First-principles data

| compound | space group | case | method | remark | result |
|---|---|---|---|---|---|
| scotlandite (PbSO3) | - | (0 1 0) surface plane, 10.6 Å thick film | MACE-MPA-0 (machine-learned potential) | - | surface energy γ 0.23 J/m2 |
| Ca2RhHfO6 | No. 14 | 300 K | r²SCAN | - | frequency at 50% cumulative lattice thermal conductivity for 100 nm grains 80 cm^-1; frequency at 90% cumulative lattice thermal conductivity for 100 nm grains 225 cm^-1 |
| TaZr4TiN6 | No. 99 | - | r²SCAN | - | volume 11.4 Å³/atom |
| Bi3V16O32 | P1 | - | r²SCAN+U | - | conduction-band effective mass 3.30 mₑ |
| SrLaCuSi3 | No. 69 | - | r²SCAN | - | volume 21.9 Å³/atom |
| MnPaPu2O8 | No. 2 | - | r²SCAN | - | ΔE_hull 64 meV/atom; E_coh 6.52 eV atom⁻¹; crystal density 9.80 g/cm³; formation energy per atom including spin-orbit coupling -3.319 eV atom⁻¹ |
| LaIn2Ge | No. 99 | - | r²SCAN | - | shear modulus of elasticity 34.9 GPa; Young's modulus 87.0 GPa; Poisson's ratio 0.24; crystal density 6.98 g/cm³; bulk modulus 55.5 GPa; universal anisotropy factor AU 0.61 |
| C20H10N4O2 | No. 2 | - | r²SCAN+rVV10 | - | ΔE_hull 253 meV/atom; E_coh 5.65 eV atom⁻¹; crystal density 1.60 g/cm³ |
| Bi2NiSiS6 | I4/mcm | - | r²SCAN+rVV10 | - | crystal density 5.52 g/cm³; energy above the lowest-energy combination of other phases 272 meV/atom; E_coh 3.62 eV atom⁻¹; electronic DOS g(EF) 0.11 per eV per atom |
| Ba6Y2Fe4O15 | No. 13 | - | r²SCAN+U | - | theoretical electronic band gap 2.99 eV |
| ScZrRuCu | No. 99 | - | r²SCAN | - | NN Zr–Ru separation 2.76 angstrom; NN Sc–Cu separation 2.82 angstrom |
| YPd2Zn | Pmmn | - | r²SCAN | - | electric field gradient Vzz at Y 3.05 ×10²¹ V/m²; Y quadrupolar asymmetry parameter ηQ 0.42; electric field gradient Vzz at Pd 4.00 ×10²¹ V/m²; Pd quadrupolar asymmetry parameter ηQ 0.32; abs(CQ) for Pd 63.8 MHz; highest pure quadrupole resonance frequency of palladium 18.8 MHz |
| (2 1 0) A15 Nb3Sb surface | - | - | PBEsol | - | surface energy γ 2.30 J/m2 |
| Co3Pd | No. 187 | non-spin-polarized | LDA | doubtful: it includes the strain energy of another functional's geometry | E − E(FM start) 213.5 meV per Co atom |
| TbErAg2Se4 | No. 35 | Tb-on-Ag antisite defect, in the growth regime where the defect forms most readily | r²SCAN with HSE06 band edges | further charges may be stable | E_form (EF at midgap) 2.10 eV |
| Hf2Ni2Zn3 | No. 12 | - | PET-OMat-S (machine-learned potential) | - | incompressibility 122 GPa |